1. Hg1223 [No. 123], calculated at 300 K: DFT-r2SCAN 50% thermal conductivity accumulation frequency at 100 nm grain size 136 cm-1, 90% thermal conductivity accumulation frequency at 100 nm grain size 368 cm-1
2. Al2PdMn [No. 123]: DFT-r2SCAN d ln M/d ln V 0.84, B 130 GPa